formula; space group; case; functional; remark; calculated band-gap energy [eV]; expt.
GeSi₂; P4₂/ncm; -; DFT (r2SCAN); -; 0.92; -
KNaReCl6; P-31c; -; hybrid DFT (HSE06); -; 3.14; -
CdUBr₆ (cadmium uranium bromide); C2/m; -; hybrid DFT (HSE06); -; 2.95; -
Ca₃MgO₈Si₂; C2/c; -; hybrid DFT (HSE06); -; 6.76; -
AgO₈Te₂Y; I4̄; -; hybrid DFT (HSE06); -; 2.10; -
MgCd₂Hg₂Te₅ (magnesium cadmium mercury telluride); R3m; (112̄0) surface, t_film = 9.2 Å; r2SCAN+D4; -; 1.49; -
Mn₂PdO₆ (manganese palladium oxide); C2/m; -; hybrid DFT (HSE06); -; 3.12; -
SSe₂TeZn₄; I4̄; (1+1) SL; GW (G0W0 from HSE06); doubtful: differences from other cells or methods may come from unequal k-meshes, smearings or other settings; 2.67; -
AsGaIn₂P₂; I4̄m2; -; DFT-PBEsol; -; 0.38; -
TaS₃ (tantalum sulfide); P2₁/m; -; HSE12s; doubtful: a missing or small moment may come from starting with too little spin, or none; 0.00; TaS3 (orthorhombic, C2221): band gap 0.14 eV (Peierls (CDW) gap, low-temperature state below 215 K, resistivity vs temperature)
Hf₃Si (hafnium silicide); -; film, in (100) orientation,, ca. 11 Å thick, outermost hafnium exchanged for titanium; hybrid DFT (HSE06); -; 0.00; -
SrIn₂I₈ (strontium indium iodide); C2/m; -; hybrid DFT (HSE06); -; 2.58; -